DFT results

Compound & Space group & Functional & Remark & Result \\
\hline
Al2HgO4 & I-4 & r2SCAN & - & cell volume 191.9 Å³; number of formula units Z 2 \\
Be3Te2IBr & I-42d & r2SCAN & - & cell volume 2825 Å³; number of formula units Z 16; volume per atom 25.22 Å³ \\
VBi2AgO6 & P2_1 & r2SCAN & - & unit cell volume (20 atoms) 299.2 Å³ \\
Hf3GeN & Cmcm & r2SCAN & - & volume of the unit cell 322.4 Å³; number of atoms in the cell 20; volume per atom 16.12 Å³ \\
SnSc2P & Cmcm & r2SCAN & - & unit cell volume 343.4 Å³; number of atoms in the cell 16 \\
W & Im-3m & GFN1-xTB (tight binding) & - & unit cell volume 34.16 Å³; number of atoms in the cell 2 \\
AlGa2AuP4 & Pm & PET-OMat-S (machine-learned potential) & - & unit cell volume (8 atoms) 168.8 Å³; volume per atom 21.10 Å³ \\
Ag2MgSiSSe3 & Cm & HSE06 & - & conventional cell volume (16 atoms) 389.8 Å³ \\
Tl3Sc3USe8 & R-3m & r2SCAN+rVV10 & - & unit cell volume (hexagonal axes, Z = 3) 1251 Å³ \\
KNa2Au3SbAs & R3m & r2SCANh & - & cell volume V (hexagonal axes) 606.2 Å³; number of atoms in the cell 24 \\
Kr & Fm-3m & vdW-DF3-opt2 & - & cell volume (4 atoms) 176.4 Å³ \\
Ca2Cs2Br5Cl & Amm2 & PBEsol+D3(BJ) & - & unit cell volume 643.2 Å³; number of formula units Z 2; volume per atom 32.16 Å³ \\
Cu2Se & R-3m & PBE+D3 & - & unit cell volume (hexagonal axes) 357.4 Å³; number of atoms in the cell 18 \\
GaLiSTe & Cc & PBEsol & - & unit-cell volume 386.3 Å³; number of atoms in the cell 16 \\
O3-CoNaO2 & R-3m & PBE & - & unit cell volume (hexagonal axes) 116.2 Å³; number of atoms in the cell 12 \\
Al2ScYN4 & C2/m & PBEsol & - & conventional cell volume 169.0 Å³; number of atoms in the cell 16 \\
Pb2FeTaO6 & P4/mmm & PBEsol & not the ground state & unit cell volume (Z = 1) 125.4 Å³ \\
SnGe8C & R3m & PBEsol & - & conventional cell volume (hexagonal axes) 651.5 Å³; number of atoms in the cell 30; volume per atom 21.72 Å³ \\
SrSnO3 & C2/m & SevenNet-l3i5+D3(BJ) (machine-learned potential) & - & unit cell volume (Z = 4) 303.6 Å³ \\
M-Ta3LiO8 & - & r2SCAN & - & cell volume (48 atoms) 550.1 Å³ \\
CoMn2Ge2 & P2_1/m & r2SCAN & - & unit cell volume (10 atoms) 144.0 Å³ \\
MoWTaN3 & R3 & LAK & - & volume of the unit cell (hexagonal axes) 191.0 Å³; number of formula units Z 3 \\
Zn5Sb2Br4 & P321 & r2SCAN+rVV10 & - & cell volume V 384.0 Å³; number of formula units Z 1; volume per atom 34.91 Å³ \\
NiTi2 & Fm-3m & PBE & - & unit-cell volume (12 atoms) 200.4 Å³; volume per atom 16.70 Å³ \\
ZrClF & P6_3/mmc & PBE & - & unit cell volume 139.6 Å³; number of atoms in the cell 6 \\
MgTe & F-43m & LDA & - & unit cell volume (8 atoms) 264.6 Å³; volume per atom 33.07 Å³ \\
TaNb & Cmmm & MACE-MPA-0 (machine-learned potential) & - & volume of the conventional unit cell (4 atoms) 73.28 Å³ \\
PdRuO2 & R-3m & vdW-DF3-opt1 & - & conventional cell volume (hexagonal axes) 135.6 Å³; number of formula units Z 3 \\
H2Cl4O2 & P2_1/c & r2SCAN+D4 & - & unit-cell volume (Z = 2) 315.7 Å³ \\
Cs2TeI6 & Fm-3m & r2SCAN & - & unit cell volume 1684 Å³; number of formula units Z 4 \\
Sc4RuCo & P4/mmm & PBEsol & - & unit cell volume (Z = 1) 113.1 Å³ \\
ThCo2GaGe & P4/nmm & r2SCAN & - & cell volume 165.1 Å³; number of formula units Z 2 \\